Computed values

[HSE06] rhombohedral Mg2CdHg4S7 in R3m, biaxially strained by +1.5% in the (0001) plane: calculated band gap = 1.07 eV
[r2SCAN] TaW2Si6 in C222, (100) surface: electron work function = 4.39 eV
[r²SCAN+U] CuGeO3 in P21/c: bulk modulus = 181 GPa [experimental value: CuGeO3 (orthorhombic, Pmma): bulk modulus = 39.5 GPa (hydrostatic pressure medium, high-pressure X-ray diffraction)]
[HSE06] AgPb3Br6Cl2 in C2/m: calculated band gap = 0.00 eV
[r²SCAN+U+rVV10] trigonal Rb3CdMn2Cl9 in P-3m1: electron DOS effective mass = 0.37 m_0, electron effective density of states (Nc) at 300 K = 5.8e+18 per cm³, energy of the next same-spin conduction band above the lowest conduction band = 1.20 eV, effective mass of a hole (m*_h) = 4.2 m_0, valence band DOS mass = 12 m_0, effective DOS N_v (T = 300 K) = 1e+21 per cm³
[r2SCAN] trigonal InAlN2 in P3m1, uniaxial strain ∥ [0001]: +0.75%: energy difference ΔE with respect to the unstrained lattice = 0.633 meV/atom, applied uniaxial stress (σ > 0 for tension) = 2.119 GPa
[r²SCAN+rVV10 and r²SCAN] tetragonal Zn2SiTe4 in I-42m: conduction-band Fröhlich electron–phonon coupling constant = 0.469, polaron binding energy for electrons = 11 meV, conduction-band polaron mass = 0.60 m_0, average energy of the polar longitudinal-optic modes = 24 meV
[PBEsol] rhombohedral KCuC2N2 in R-3m: calculated band gap = 2.92 eV